Computed values

FrFeI3 (space group C2/c) by r2SCAN+U+rVV10 => shortest Fe–I distance 2.82 Å, shortest Fr–I distance 4.06 Å
Sr4MgRu3O12 (space group Im-3m) by r2SCAN => shortest Ru–O distance 1.91 Å, shortest Mg–O distance 2.03 Å, shortest Sr–O distance 2.78 Å
BaMgZnV2O8 (space group Iba2) by r2SCAN => shortest V–O distance 1.69 Å, shortest Mg–O distance 2.04 Å, shortest Zn–O distance 2.05 Å, shortest Ba–O distance 2.76 Å
FrEuF3 (space group Pm-3m) by r2SCAN => shortest Eu–F distance 2.40 Å, shortest Fr–F distance 3.40 Å
La6MgGa2 (space group Immm) by r2SCAN => first-neighbor distance r(Ga–Ga) 2.60 Å, shortest La–Ga distance 3.09 Å, shortest La–Mg distance 3.38 Å
LaY2In (space group Imm2) by r2SCAN => shortest Y–In distance 3.16 Å, shortest La–In distance 3.39 Å
CsCuRu2O8 (space group R-3) by r2SCAN => shortest Ru–O distance 1.73 Å, shortest Cu–O distance 2.02 Å, shortest Cs–O distance 3.12 Å
Ti2CuAu (space group Pmma) by r2SCAN => shortest Ti–Au distance 2.67 Å, shortest Ti–Cu distance 2.67 Å